Simulation summary

Within r2SCAN+rVV10, P42/n Zr3Si(100) on P4mm BaTiO3(100) is found to have a shortest distance across the interface of 2.16 Å and a potential step due to the interface dipole of -0.65 eV. monoclinic KLiMn2Si4O12 [C2/m] (T = 600 K) was studied in r2SCAN+U, where its lattice thermal conductivity (k_L) equals 3.2 W/m-K, its lattice thermal conductivity κ_l in the absence of isotopic disorder equals 3.2 W/m-K, its lattice contribution to the thermal conductivity with 100 nm grains equals 3.0 W/m-K, its phonon thermal diffusivity equals 1.0 mm²/s, its isochoric heat capacity Cv equals 3.06 MJ/(m³ K) and its heat-capacity-weighted anharmonic linewidth-to-frequency ratio in percent equals 7.5. monoclinic AuInTe4 [C2/m] was studied in r²SCAN, where its lowest optical phonon frequency at Γ (imaginary shown as negative) equals -31.78 cm-1. Within r2SCAN shifted to the HSE06 gap, NaInSe2 [R-3m] is found to have a calculated absorption onset relative to the band gap of 0.55 eV, a lowest photon energy with direct absorption coefficient α_dir ≥ 10 μm⁻¹ of 3.24 eV, a direct optical absorption coefficient α at λ = 589 nm of 0.00 per μm and a maximum theoretical PV efficiency for a 0.5-micrometer-thick absorber (direct absorption only) of 11.5 %. The (100) surface of monoclinic RbVO2(SeO4)·3H2O [P2_1] (H-terminated, with O and O beneath) was studied in r²SCAN, where its calculated energy gap at the surface equals 3.10 eV. Within r2SCAN+rVV10, orthorhombic RbLiPaSe3 [Cmcm] is found to have a formation enthalpy of -1.62 eV/atom. Within r²SCAN, In2SbS [P4/mmm] is found to have a lowest optical phonon frequency at Γ (imaginary shown as negative) of -68.48 cm-1. Within PBEsol, the (001) surface of orthorhombic Fe5Ni6Ge [Immm] (slab thickness = 5.2 Å) is found to have a DOS within ~0.2 eV of E_F of 0.988 states/eV per atom and a largest local spin magnetic moment μ_spin of 3.029 μ_B. Within r²SCAN, rhombohedral MgZn3(CO3)4 [R-3] is found to have an elastic tensor component C11 of 267 GPa, an elastic tensor component C12 of 108 GPa, an elastic tensor component C13 of 77.4 GPa, an elastic tensor component C33 of 164 GPa, an elastic tensor component C44 of 48.0 GPa and an elastic tensor component C14 of -11.0 GPa. Hole transport in monoclinic Mg2Sn2As3P [C2] was studied in HSE06 with spin–orbit coupling, where its thermopower S with 1e+18 carriers/cm³ at 300 K equals 434 μV K⁻¹, its thermopower S with 1e+19 carriers/cm³ at 300 K equals 253 μV K⁻¹, its thermopower S with 1e+20 carriers/cm³ at 300 K equals 125 μV K⁻¹ and its thermopower S with 1e+21 carriers/cm³ at 300 K equals 49 μV K⁻¹. Within HSE06+D3, trigonal W15Te6Se10S14 [P3] is found to have a magnetic moment of 0.00 μB/atom. Within HSE06 with spin–orbit coupling, hole transport in monoclinic BaScF5 [C2/c] (remark: The holes are so heavy that they may hop rather than move in bands, which the calculation assumes) is found to have a thermopower S with 1e+18 carriers/cm³ at 600 K of 874 μV K⁻¹, a thermopower S with 1e+19 carriers/cm³ at 600 K of 675 μV K⁻¹, a thermopower S with 1e+20 carriers/cm³ at 600 K of 477 μV K⁻¹ and a thermopower S with 1e+21 carriers/cm³ at 600 K of 280 μV K⁻¹. cubic Ba2CaH6 [Fm-3m] was studied in PBEsol, where its reciprocal of the direction-averaged inverse hole effective mass equals 2.095 mₑ, its Hill-averaged shear modulus G_H equals 18.99 GPa, its VRH-averaged elastic modulus E equals 46.07 GPa, its C11 equals 61.91 GPa and its C12 equals 9.15 GPa. Hole transport in trigonal SrMgCr2O8 [P-3m1] was studied in r2SCAN with spin–orbit coupling, where its peak relaxation-time-normalized power factor at 300 K equals 8.2 ×10¹⁰ W/(m K² s), its peak relaxation-time-normalized power factor at 600 K equals 18 ×10¹⁰ W/(m K² s) and its peak relaxation-time-normalized power factor at 900 K equals 27 ×10¹⁰ W/(m K² s). CoFCl [P21/m] (spins up-up-down-down) was studied in B3PW91, where its calculated VBM–CBM gap equals 3.77 eV. tetragonal LaNiPdSn2 [P4/nmm] was studied in r²SCAN, where its real part of the dielectric function at 633 nm equals -2.8 and its imaginary part of the dielectric constant at a wavelength of 633 nm equals 14. Within r²SCAN, C14 Ti2Ni3Si (remark: metallic, and in good metals electrons carry most of the heat) is found to have a Pugh ratio (K/G) of 1.82, a longitudinal wave velocity of 7.14 km/s, a speed of sound (transverse waves) of 4.02 km/s, a mean sound speed of 4.47 km/s, a Debye temperature T_D of 576 K and a minimum phonon thermal conductivity of 1.6 W/m-K. orthorhombic MgAgCd2 [Pmmn] was studied in r²SCAN, where its Mg–Ag nearest-neighbor distance equals 2.93 Å and its Mg–Cd nearest-neighbor distance equals 2.98 Å. Within r2SCAN+rVV10 with HSE06 band edges, ZrO2(111) (Fm-3m)/4H SiC(0001)A is found to have a valence-band offset (ZrO2 minus SiC) of -1.13 eV and a conduction-band offset (ZrO2 minus SiC) of 0.72 eV. monoclinic Rb7Li5Cd3Mn2Fe2Se14 [C2] was studied in r2SCAN+rVV10, where its volume per atom equals 26.4 Å3/atom. Within PET-OMAD-S (machine-learned potential), tetragonal CdZnPb2As4 [I-4] is found to have a lowest optical phonon frequency at Γ (imaginary shown as negative) of 38.27 cm-1. tetragonal CeIrAl4Si2 [P4/mmm] was studied in r²SCAN, where its ρλ figure of merit along the worst transport axis equals 45.6 ×10⁻¹⁶ Ω m². cubic Ti3Mn2FeN [F-43m] was studied in r²SCAN, where its ρ equals 6.15 g/cm^3, its cohesive energy equals 4.94 eV/atom and its electronic density of states at the Fermi level N(E_F) equals 0.64 per eV per atom. Pd5PbP [P4/mmm] was studied in PET-OMAD-S (machine-learned potential), where its Hill-averaged shear modulus G_H equals 46.34 GPa, its VRH-averaged elastic modulus E equals 126.6 GPa, its C11 equals 216.5 GPa, its C12 equals 161.7 GPa, its C13 equals 113.0 GPa and its C33 equals 217.8 GPa. Within r²SCAN, W3CoB3 [Cmcm] is found to have a V_zz(Co) of 3.05 ×10²¹ V/m², a η_Q(Co) of 0.23, a magnitude of the Co quadrupole coupling constant of 31.0 MHz and a highest Co NQR frequency of 6.60 MHz. Within r2SCAN+rVV10, SiO2(01-11) (P3_221) on top of La2SiO5(100) (P2_1/c), lattice match 3 is found to have a shortest distance across the interface of 1.62 Å. Mn on Mg's site in Mg2GeSiN4 [Pmn21] was studied in r2SCAN with HSE06 band edges, where its ZPL (e⁻ capture at q = +1) equals 2.63 eV, its Franck-Condon shift d_FC for capture of an electron by a center of charge +1 equals 0.67 eV, its ⟨ħω⟩ (e⁻ capture, initial q = +1) equals 82 meV, its Huang–Rhys factor S (lower bound, electron capture, q = +1) equals 8.2 and its free-to-bound emission peak (radiative electron capture, initial q = +1) equals 1.95 eV. Within LDA, tetragonal CaLa2Mg [P4mm] is found to have a calculated VBM–CBM gap of 0.00 eV. Within r2SCAN+rVV10, InN(10-10) (P6_3mc) on top of Ba2CaWO6(101) (I4/m), lattice match 3 is found to have an interface separation energy of 1.32 J/m^2, a shortest distance across the interface of 2.19 Å and a potential step due to the interface dipole of 2.84 eV. orthorhombic Rb(HF)(H2PO4) [Pna2_1] was studied in r²SCAN, where its pressure shift rate of the highest-frequency vibrational mode equals -35.4 cm-1/GPa, its Grüneisen parameter of the highest-frequency mode equals -0.31, its minimum Grüneisen coefficient of vibrational modes with wavenumbers of at least 50 cm-1 equals -0.61 and its bulk modulus B equals 25 GPa. tetragonal SrAu2Sb2 [P4/nmm] was studied in r2SCAN+rVV10, where its lightness in the CIE L*a*b* color space equals 76, its CIELAB a* equals -3, its colour coordinate b* equals 3 and its CIELAB chroma equals 4. Within r2SCAN+rVV10, cubic Sr6In2NF [Fm-3m] is found to have a magnetic moment of 0.00 μB/atom.